First-principles data

With r2SCAN + spin-orbit coupling, we obtain for electrons in Au3SnP7 (P2_1/m, No. 11) (remark: The undoped crystal's own electrons and holes change the coefficient by 10 μV/K or more up to 10¹⁸ per cm³ at 300 K, up to 10¹⁹ at 600 K and up to 10²⁰ at 900 K, and the second set's often at heavier doping and lower temperature too. Those values hang on the gap, and on giving electrons and holes the same relaxation time. r2SCAN usually makes a gap too narrow. HSE06 gives these bands a gap of 0.47 eV) a S (900 K, doping 1e+18 cm⁻³) of -23 μV K⁻¹, a S (900 K, doping 1e+19 cm⁻³) of -48 μV K⁻¹, a S (900 K, doping 1e+20 cm⁻³) of -141 μV K⁻¹ and a S (900 K, doping 1e+21 cm⁻³) of -86 μV K⁻¹.
Calculations on TaNi15Cu4 (P4/mmm, No. 123) with r2SCAN yield a volume per atom of 11.0 A^3/atom.
Calculations on CaSnO3 (R-3c, No. 167) with r2SCAN yield an average Bader volume of Ca of 12.1 Å^3, an average Bader volume of Sn of 9.5 Å^3 and an average Bader volume of O of 13.7 Å^3.
Calculations on Si on As's site in MgZn2(AsO4)2 (P21/c) (in the growth that favours it most) with r2SCAN with HSE06 band edges yield a defect formation energy at the valence band maximum (q = +2) of 0.83 eV, a defect formation energy at the valence band maximum (q = 0) of 1.63 eV and a defect formation energy at the valence band maximum (q = -1) of 3.70 eV.
Calculations on A-site-ordered spinel LiInCr4S8 with r2SCAN yield a formation energy per atom of -1.10 eV per atom.
With HSE06, we obtain for HfNiIrIn (F-43m, No. 216) a maximum magnitude of the atomic-sphere moment μ(Ni) of 0.98 μB.
Calculations on MnPdCuGe2 (I-4m2, No. 119) with SevenNet-l3i5 (machine-learned potential) yield a lowest optical phonon frequency at Γ (imaginary shown as negative) of 46.47 cm-1.
Calculations on a (1 1 0)-oriented surface of Y5PdAl4 (P4/mmm, No. 123) (film 5.0 angstroms in thickness) with r2SCAN yield a vacuum work function of 3.02 eV.
With r2SCAN+rVV10, we obtain for ordered Sr0.25Ca0.75Se (P4/mmm, No. 123) a Pugh's ratio B/G of 1.47, a longitudinal sound velocity of 4.95 km/s, a transverse speed of sound of 2.95 km/s, an average sound velocity of 3.27 km/s, a Θ_D of 324 K and a minimum lattice thermal conductivity of 0.67 W/(m·K).
Calculations on 1T-Li2MnO2 (for T = 300 K) with r2SCAN+U yield a lattice contribution to the thermal conductivity along a within one grain of size 100 nm of 6.0 W/(m·K), a phonon thermal conductivity in the b direction inside one 100 nm grain of 6.0 W/(m·K) and a κ_L along c in a single 100 nm grain of 4.0 W/(m·K).
With r2SCAN, we obtain for CaZn2GaSi (I-4m2, No. 119) a stiffness coefficient c11 of 104 GPa, a stiffness coefficient c12 of 47.6 GPa, a stiffness coefficient c13 of 45.2 GPa, a stiffness coefficient c33 of 145 GPa, a stiffness coefficient c44 of 32.2 GPa and a stiffness coefficient c66 of 43.8 GPa.
Calculations on Ta3ZnN (Cmcm, No. 63) with r2SCAN yield a modulus of rigidity of 106 GPa and a Young's modulus (Y) of 278 GPa.
With r2SCAN+rVV10, we obtain for olivine-type BeAl2O4(010) covered by fcc Ag(100) (remark: this method failed a lab check: work of separation) a work of interfacial separation of 0.797 J/m².
With r2SCAN, we obtain for BaSrZnO3 (Cmcm) an electronic dielectric constant of 3.65, an ionic part of the relative permittivity of 10.1, a real part of the refractive index of 1.91, a n_max − n_min of 0.102, an electronic zero-frequency reflectivity R(0) of 0.098 and an electronic polarizability volume of 12.0 Å³ per formula unit.
Calculations on orthorhombic LaYO3(100) covered by zinc-blende ZnTe(110), lattice match 2 with r2SCAN+rVV10 yield a work of interfacial separation of 1.16 J/m², a d_min (film–substrate) of 1.92 Å and an interface dipole (ID) of 1.16 eV.
With r2SCAN, we obtain for MgMnO3 (R-3, No. 148) a modulus of rigidity of 102 GPa and a Young's modulus (Y) of 258 GPa.
With r2SCAN, we obtain for SrMgIr2Si (P4/nmm, No. 129) (remark: metallic, and in good metals electrons carry most of the heat) an electronic part of the thermal conductivity at room temperature derived from the electrical resistivity via the W–F law of 60 W/(m·K), a Pugh's ratio B/G of 1.94, a longitudinal sound velocity of 4.67 km/s, a transverse speed of sound of 2.59 km/s, an average sound velocity of 2.88 km/s, a Θ_D of 323 K and a minimum lattice thermal conductivity of 0.78 W/(m·K).
With r2SCAN, we obtain for a neutral missing calcium atom (v_Ca) in Ca3Al2N4 (C2/c, No. 15) (4e (0, 0.1, 0.25), Ca-rich environment) a formation energy without structural relaxation of 6.66 eV.
With r2SCAN+rVV10 shifted to the HSE06 gap, we obtain for C35H24Cu2N2O14 (P-1) a long-wavelength refractive index of 1.63, an electronic dielectric constant of 2.67, a real refractive index (589 nm) of 1.66, a Δn(λ → ∞) of 0.121, a birefringence at a wavelength of 589 nm of 0.125 and a ν_d of 41.
With r2SCAN, we obtain for a (0001)-oriented surface of SrAlIO6 (P312, No. 149) a surface ionisation energy of 4.32 eV.
Calculations on Ta2CrFe (Cmcm, No. 63) with r2SCAN yield a Ta local moment of -0.09 μB and a Fe local moment of 1.64 μB.
With r2SCAN-L, we obtain for Zr3Ti3Sn2Si (P-62m, No. 189) a computed energy gap of 0.00 eV.
With r2SCAN, we obtain for Zr2FePdBi2 (I-42d) a highest polar LO phonon frequency of 267 cm-1.
With r2SCAN+D4, we obtain for CuPt2Se6 (P-31m, No. 162) a D_calc of 8.62 g/cc, a signed distance to the hull of all other phases (positive above) of 43 meV per atom and a total DOS at the Fermi energy of 0.42 per eV per atom.
With HSE06 + spin-orbit coupling, we obtain for holes in SbTeI (C2/m) a S (300 K, doping 1e+18 cm⁻³) of 529 μV K⁻¹, a S (300 K, doping 1e+19 cm⁻³) of 333 μV K⁻¹, a S (300 K, doping 1e+20 cm⁻³) of 155 μV K⁻¹ and a S (300 K, doping 1e+21 cm⁻³) of 53 μV K⁻¹.
Calculations on YMn2Pb2 (I4/mmm, No. 139) with PBEsol (remark: not the ground state) yield an electronic DOS in a window of about ±0.2 eV centered on the Fermi energy of 0.792 states/eV per atom, a spin polarization near E_F of -7.77 %, a G_H of 22.28 GPa, a polycrystalline Young's modulus (Hill) of 60.45 GPa, an elastic stiffness constant C11 of 77.02 GPa and an elastic stiffness constant C12 of 65.84 GPa.
Calculations on Sr2CaGeN (P4/mmm, No. 123) with r2SCAN+rVV10 yield a N(E_F) of 0.60 per eV per atom.
With r2SCAN, we obtain for MoZnAl2 (I4/mmm, No. 139) a D_calc of 6.11 g/cc, a signed distance to the hull of all other phases (positive above) of -20 meV per atom, an atomization energy per atom of 3.87 eV per atom and a total DOS at the Fermi energy of 0.07 per eV per atom.
With r2SCAN, we obtain for ScHfPt (Pnma) a R(450 nm) of 40 %, a R(550 nm) of 46 %, a R(633 nm) of 48 % and a R(650 nm) of 48 %.
With r2SCAN, we obtain for BaCuInF7 (C2/c, No. 15) a phonon cut-off frequency ν_max of 565 cm-1, a highest zone-center longitudinal optical phonon frequency of 564 cm-1, an average phonon frequency of 242 cm-1, a T_D derived from the average phonon frequency of 465 K, a width of the largest phonon bandgap of 22 cm-1 and a phonon zero-point energy E_ZP of 45.1 meV per atom.
With r2SCAN, we obtain for ZrIrSi (Pnma, No. 62) a λ_e-ph of 0.69, a percentage of the electron-phonon coupling constant λ from the three lowest branches of 22 %, a SC transition temperature (Tc) of 4.6 K, a T_c^aniso of 4.8 K, a critical temperature T_c estimated with McMillan's equation of 5.0 K and an Allen-Dynes superconducting critical temperature of 5.2 K. As measured, it has a superconducting temperature of 2.04 K (C37 (Co2Si type)).
With r2SCAN+rVV10, we obtain for tetragonal CuAlS2(110) covered by pyrochlore Lu2Sn2O7(110) a work of interfacial separation of 1.24 J/m², a d_min (film–substrate) of 1.72 Å and an interface dipole (ID) of -1.27 eV.